We ran r²SCANh on Cu₁₅Zn₈InSi₈Te₁₆S₁₆ [P1, triclinic] and found that its unit-cell volume is 1427 Å³, its number of atoms in the cell is 64 and its volume per atom is 22.29 Å³. We ran GGA-PBEsol on Li₂YScO₄ [P2/c, monoclinic] and found that its unit cell volume is 179.2 Å³ and its number of atoms in the cell is 16. When CaLa2PbO6 [R-3] is calculated with GGA-PBEsol, the conventional cell volume (hexagonal axes, 30 atoms) is 461.2 Å³. We ran r²SCAN+U+rVV10 on MnGe2Se4 [C2/m] and found that its unit-cell volume is 363.6 Å³ and its number of atoms in the cell is 14. When CaCdC₂O₆ [P2₁/c, monoclinic] is calculated with r²SCAN, the unit cell volume (Z = 2) is 244.2 Å³ and the volume per atom is 12.21 Å³. When MgPd₂Al [Fm-3m, cubic] is calculated with GGA-PBEsol, the volume of the conventional unit cell is 234.5 Å³ and the number of formula units Z is 4. When Nb₂TiMoS₈ [Cm, monoclinic] is calculated with GGA-PBEsol, the conventional cell volume (Z = 2) is 503.2 Å³. When MnFePdNi [P4mm] is calculated with SevenNet-0 (machine-learned potential), the cell volume is 52.16 Å³ and the number of atoms in the cell is 4.